crystal, symmetry, theory, result
V4WO13, Pm, r²SCAN, unit cell volume (Z = 2) 460.1 Å³
ordered Si0.5Ge0.5, Pmna, PET-OMat-S (machine-learned potential), unit cell volume 175.7 Å³; number of atoms in the cell 8; volume per atom 21.97 Å³
Ru22H3, P21/m, r²SCAN, unit cell volume (Z = 2) 618.0 Å³
ZrTi2Nb, P4/mmm, r²SCAN, unit cell volume (Z = 1) 77.24 Å³
BaPd3Be2, P6/mmm, r²SCAN, unit cell volume (Z = 1) 98.40 Å³
Mg3Ru2In5, P21, r²SCAN, unit cell volume (Z = 2) 392.0 Å³
Sc2Pd2Zn, Immm, r²SCAN, unit cell volume 179.7 Å³; number of formula units Z 2; volume per atom 17.97 Å³
Sb2OSe2, C2/m, HSE06+D3, unit cell volume 443.0 Å³; number of atoms in the cell 20
NaZnAs, P4/nmm, PBE+D3(BJ), unit cell volume (6 atoms) 117.3 Å³
Li2MgCdHfO5, C2, r²SCAN, unit cell volume (Z = 4) 424.4 Å³
perovskite potassium magnesium hydride, -, PET-MAD-S 1.6 (machine-learned potential), unit cell volume 63.13 Å³; number of atoms in the cell 5; volume per atom 12.63 Å³
pyrite-type palladium diantimonide, -, PET-OMAD-S (machine-learned potential), unit cell volume 270.3 Å³; number of formula units Z 4
Sc2Zn2InGaO8, Cm, PBEsol, unit cell volume 337.4 Å³; number of formula units Z 2
Ti2PdCu3, C2/c, r²SCAN, unit cell volume 326.9 Å³; number of formula units Z 4; volume per atom 13.62 Å³
Ta4WNb, P4/mmm, PBEsol, unit cell volume (Z = 1) 103.4 Å³; volume per atom 17.23 Å³
SnCd4Te5, R3m, SevenNet-l3i5+D3(BJ) (machine-learned potential), unit cell volume (hexagonal axes) 1091 Å³; number of formula units Z 3